DFT results

When La2GeI2 [R-3m] is calculated with HSE06 + spin-orbit coupling, the S_undoped(300 K) with DOS scattering is -162 μV/K, the S_undoped(600 K) with DOS scattering is -401 μV/K and the S_undoped(900 K) with DOS scattering is -353 μV/K.
When Sn₉In₂Sr₃ [Immm, orthorhombic] is calculated with DFT-r2SCAN, the mean atoms-in-molecules (AIM) charge on Sr is 1.38 e, the mean atoms-in-molecules (AIM) charge on In is -0.14 e and the mean atoms-in-molecules (AIM) charge on Sn is -0.43 e.
We ran DFT-r2SCAN on NpPaLi₂N₄ [I4̄m2, tetragonal] and found that its magnitude of the Np spin magnetic moment with spin-orbit coupling is 1.72 Bohr magnetons.
We ran DFT-r2SCAN on Ga₆Ac₃O₁₄ [P321, trigonal] and found that its mean atomic volume is 13.7 Å3/atom.
When KMoO₆I [P2₁/c, monoclinic] is calculated with DFT-r2SCAN, the E_hull is 0.0 meV per atom, the crystal binding energy relative to isolated atoms is 4.25 eV per atom, the density ρ is 4.22 g/cm^3 and the SOC-corrected formation energy is -1.488 eV per atom.
When Pt₃FeV₁₂ [Pmmm, orthorhombic] is calculated with DFT-r2SCAN, the mean atoms-in-molecules (AIM) charge on V is 0.69 e, the mean atoms-in-molecules (AIM) charge on Fe is -1.34 e and the mean atoms-in-molecules (AIM) charge on Pt is -2.32 e.
When Ga₂MgTe₂Se₂ [P1, triclinic] (at 300 K) is calculated with r2SCAN+rVV10, the median free path ℓ of the phonons that carry heat is 83 nm, the median phonon group velocity (heat-carrying modes) is 1.8 km s⁻¹ and the median heat-carrier lifetime is 40 ps.
When La₂SbS [P3̄m1, trigonal] is calculated with r2SCAN+rVV10, the ε_2^inter(0.5 eV) is 20, the ε_2^inter(0.75 eV) is 24, the ε_2^inter(1 eV) is 8.8, the ε_2^inter(1.25 eV) is 5.3, the ε_2^inter(1.5 eV) is 5.3 and the ε_2^inter(2 eV) is 6.2.
We ran DFT-r2SCAN on Al₁₁O₁₅N [P1, triclinic] (at 600 K) and found that its 50% thermal conductivity accumulation frequency at 100 nm grain size is 135 1/cm and its 90% thermal conductivity accumulation frequency at 100 nm grain size is 323 1/cm.
When In(001) [I4/mmm] grown on CuAlS₂(110) [I4̄2d], lattice match 2 is calculated with r2SCAN+rVV10, the shortest distance across the interface is 2.68 Å and the dipole-induced potential shift at the interface is -0.938 eV.
We ran r2SCAN+rVV10 on AuCuTe [C2/m, monoclinic] and found that its mean interband ε″ (800–2500 nm) is 17.
We ran r2SCAN+U on LaCrP₂O₈ [P3̄, trigonal] and found that its N_v at room temperature is 4e+20 cm⁻³, its separation of the two highest valence bands in the VBM spin channel is 0.01 eV and its energy separation between the spin-up and spin-down valence-band maxima is 0.84 eV.
When Y6Rh2In [Immm] is calculated with DFT-r2SCAN, the (ρλ)_max (worst transport axis) is 61.2 ×10⁻¹⁶ Ω m².
We ran r2SCAN with HSE06 band edges on an Yb-on-Ag substitution in In₂ZnAg₂S₅ [Cm, monoclinic] (site 2a at 0 0 0, in the growth that favours it most) (remark: further charges may be stable) and found that its defect formation energy at mid-gap is 0.76 eV.
We ran PET-OMat-S (machine-learned potential) on GeSi₈C [R3m, rhombohedral] and found that its lowest ω_opt(Γ) (< 0 if imaginary) is 68.74 1/cm.
When Cs2Rb3F6 [C2/m] is calculated with DFT-HSE06, the theoretical energy gap for one spin direction is 8.04 eV.
When Pb₄SSe₂Te [R3m, rhombohedral] is calculated with DFT-HSE06, the lowest ω_opt(Γ) (< 0 if imaginary) is 15.73 1/cm.
When the (101̄0) facet of magnesium orthosilicate [P3̄m1, trigonal] (SiO-terminated, with 2 O beneath, from the bulk band edges) is calculated with DFT-r2SCAN, the surface electron affinity (EA) is 2.69 eV.
We ran r2SCAN+rVV10 on amorphous La71Ti15Y14 oxide (remark: a learned potential made the glass) and found that its density ρ is 5.788 g/cm^3, its tensile modulus is 88.000 GPa, its mean cationic coordination number ⟨CN⟩ is 6.264, its average bond length is 2.374 Å and its formation energy relative to the pure elements is -3.673 eV per atom.
When RhNi₃CaC [P6/mmm, hexagonal] is calculated with DFT-r2SCAN, the occupation n_3d per Ni atom is 8.8, the mean energy of the filled nickel 3d states measured from the Fermi level is -2.25 eV, the occupation n_4d per Rh atom is 8.5, the mean energy of the filled rhodium 4d states measured from the Fermi level is -2.26 eV, the occupation n_2p per C atom is 3.5 and the mean energy of the filled carbon 2p states measured from the Fermi level is -5.69 eV.
When BaPdSe₂O₆ [C2/c, monoclinic] (at 300 K) is calculated with DFT-r2SCAN, the cubic force at classical thermal amplitudes (% of harmonic) is 17, the 4ph percentage of the scattering rate of heat-carrying modes is 26 and the tunnelling contribution as a percentage of thermal conductivity is 20.
We ran DFT-r2SCAN on Zn₅AgSr₂ [Cmcm, orthorhombic] and found that its Sr 4d projected DOS at the Fermi level (states/eV per Sr atom) is 0.80, its Ag 4d projected DOS at the Fermi level (states/eV per Ag atom) is 0.027 and its Zn 3d projected DOS at the Fermi level (states/eV per Zn atom) is 0.006.
When Rh₅Sr₂B₄ [Fmmm, orthorhombic] is calculated with DFT-r2SCAN, the electric field gradient V_zz at Sr is -8.79 ×10²¹ V/m², the strontium electric field gradient (EFG) asymmetry parameter is 0.97, the absolute value of the nuclear quadrupole coupling constant of strontium is 64.8 MHz, the highest ν_NQR(Sr) is 9.93 MHz, the electric field gradient V_zz at B is 0.64 ×10²¹ V/m² and the boron electric field gradient (EFG) asymmetry parameter is 0.64.
We ran SOGGA on Sr₂H₃Br [P3̄m1, trigonal] and found that its heat of formation is -1.03 eV per atom.
When Pu₃NpK₄O₁₂ [C2/m, monoclinic] is calculated with r2SCAN+U, the Np–O nearest-neighbor distance is 2.05 Å, the Pu–O nearest-neighbor distance is 2.08 Å and the K–O nearest-neighbor distance is 2.92 Å.
When Sn₂PtPd₂ [Cmc2₁, orthorhombic] is calculated with DFT-r2SCAN, the lightness (L*) is 80, the CIELAB red-green coordinate a* is -2, the CIELAB b* is 4 and the C* is 5.
We ran r2SCAN shifted to the HSE06 gap + spin-orbit coupling on ZrTlFr₂OF₅ [I4mm, tetragonal] and found that its direct optical absorption onset E_onset at 1 μm⁻¹ is 5.27 eV, its theoretical absorption onset relative to the band gap is 0.25 eV, its direct optical absorption onset E_onset at 10 μm⁻¹ is 5.33 eV, its linear absorption coefficient (direct transitions, 589 nm) is 0.00 per μm and its ideal solar cell efficiency for a 0.5 μm thick absorber with direct absorption only is 0.0 %.
When AlZn₂CuTe₄ [Aem2, orthorhombic] is calculated with optB86b-vdW, the theoretical energy band gap is 0.85 eV.
When SnNiCuS₄ [Imma, orthorhombic] is calculated with DFT-HSE06, the theoretical energy band gap is 0.00 eV.
When ZrAl₂BaO₆ [P2₁/c, monoclinic] (at 2.5 GPa) is calculated with DFT-HSE06, the theoretical lowest direct bandgap is 5.721 eV.
We ran SCAN+rVV10 on RbCuMnTe2 [I-4m2] (-1.2% uniaxial strain along [001]) and found that its mean atomic volume is 28.1 Å3/atom.
We ran DFT-r2SCAN on Np₂CeK₃O₉ [Cm, monoclinic] and found that its mean atomic volume is 15.9 Å3/atom.